Computed values

La6Zn5 (Immm) | r²SCAN | convex hull distance ΔE_hull: 41 meV atom⁻¹ | E_coh per atom: 3.08 eV per atom | total DOS at the Fermi energy: 1.05 per eV per atom | bare electronic specific heat coefficient γ: 27.1 mJ/(mol K²) | D_calc: 6.22 g/cm^3
monoclinic Zr3Fe5P4 (#6) | r²SCAN | convex hull distance ΔE_hull: 70 meV atom⁻¹ | E_coh per atom: 5.31 eV per atom | total DOS at the Fermi energy: 0.43 per eV per atom | bare electronic specific heat coefficient γ: 12.0 mJ/(mol K²) | D_calc: 6.83 g/cm^3
CaPtIn (P-62m) | r²SCAN | convex hull distance ΔE_hull: 15 meV atom⁻¹ | E_coh per atom: 4.32 eV per atom | total DOS at the Fermi energy: 0.47 per eV per atom | bare electronic specific heat coefficient γ: 3.30 mJ/(mol K²) | D_calc: 8.70 g/cm^3 | ΔHf (incl. SOC): -0.899 eV per atom
hexagonal LaZnSn (#194) | r²SCAN | convex hull distance ΔE_hull: 45 meV atom⁻¹ | E_coh per atom: 3.61 eV per atom | total DOS at the Fermi energy: 0.65 per eV per atom | bare electronic specific heat coefficient γ: 4.62 mJ/(mol K²) | D_calc: 6.77 g/cm^3 | ΔHf (incl. SOC): -0.727 eV per atom
trigonal MoFeGaC (#164) | r²SCAN | convex hull distance ΔE_hull: 165 meV atom⁻¹ | E_coh per atom: 5.17 eV per atom | total DOS at the Fermi energy: 0.44 per eV per atom | bare electronic specific heat coefficient γ: 4.12 mJ/(mol K²) | D_calc: 8.10 g/cm^3
Ca2MnPt4Si3 (P-4m2) | r²SCAN | convex hull distance ΔE_hull: 1 meV atom⁻¹ | E_coh per atom: 5.39 eV per atom | total DOS at the Fermi energy: 0.40 per eV per atom | bare electronic specific heat coefficient γ: 9.4 mJ/(mol K²) | D_calc: 9.37 g/cm^3 | ΔHf (incl. SOC): -0.964 eV per atom
cubic Mn3Ni9Ga4 (#221) | r²SCAN | convex hull distance ΔE_hull: 23 meV atom⁻¹ | E_coh per atom: 4.27 eV per atom | total DOS at the Fermi energy: 0.61 per eV per atom | bare electronic specific heat coefficient γ: 22.9 mJ/(mol K²) | D_calc: 8.56 g/cm^3
orthorhombic Ba2CrTe3 (#62) | r2SCAN+rVV10 | convex hull distance ΔE_hull: 88 meV atom⁻¹ | E_coh per atom: 4.07 eV per atom | total DOS at the Fermi energy: 0.45 per eV per atom | bare electronic specific heat coefficient γ: 6.36 mJ/(mol K²) | D_calc: 5.45 g/cm^3 | ΔHf (incl. SOC): -1.449 eV per atom
trigonal SrSnGe (#156) | r²SCAN | convex hull distance ΔE_hull: 4 meV atom⁻¹ | E_coh per atom: 3.56 eV per atom | total DOS at the Fermi energy: 0.06 per eV per atom | bare electronic specific heat coefficient γ: 0.42 mJ/(mol K²) | D_calc: 5.27 g/cm^3 | ΔHf (incl. SOC): -0.584 eV per atom
Ti2AgC (P63/mmc) | r²SCAN | convex hull distance ΔE_hull: 55 meV atom⁻¹ | E_coh per atom: 5.49 eV per atom | total DOS at the Fermi energy: 0.62 per eV per atom | bare electronic specific heat coefficient γ: 5.84 mJ/(mol K²) | D_calc: 6.34 g/cm^3
orthorhombic CuCrRhSe4 (#74) | r²SCAN | convex hull distance ΔE_hull: 7 meV atom⁻¹ | E_coh per atom: 3.86 eV per atom | total DOS at the Fermi energy: 0.42 per eV per atom | bare electronic specific heat coefficient γ: 7.00 mJ/(mol K²) | D_calc: 6.45 g/cm^3
EuMg2 (P63/mmc) | r²SCAN | convex hull distance ΔE_hull: 0.0 meV atom⁻¹ | E_coh per atom: 1.99 eV per atom | total DOS at the Fermi energy: 0.69 per eV per atom | bare electronic specific heat coefficient γ: 4.89 mJ/(mol K²) | D_calc: 3.81 g/cm^3